Computed values

formula & space group & case & theory & remark & result \\
\hline
O3-NaCrO2 & R-3m & - & r²SCAN+U & without scattering by spins & lattice thermal conductivity along the a axis at 300 K from the Boltzmann transport equation with r2SCAN+U 31.49 W m⁻¹ K⁻¹; lattice thermal conductivity along the b axis at 300 K (BTE, r2SCAN+U) 31.49 W m⁻¹ K⁻¹; κ_L along c at 300 K (r2SCAN+U, phonon BTE) 11.01 W m⁻¹ K⁻¹; r2SCAN+U Boltzmann-transport lattice thermal conductivity κ_l along the highest-κ direction at 300 K 31.49 W m⁻¹ K⁻¹; κ_l,avg (300 K, isotopically pure, BTE, r²SCAN+U) 24.90 W m⁻¹ K⁻¹ \\
V2CrS4 & P-1, No. 2 & Co-for-vanadium substitution, 1 of 8 replaced & DFT (r2SCAN) & doubtful & density of states N(E) averaged over approximately E_F ± 0.4 eV 0.339 states/eV per atom; spin polarization P close to the Fermi level 10.63 %; total spin moment per cell 4.278 Bohr magnetons; max. atomic spin moment m_s 2.857 Bohr magnetons \\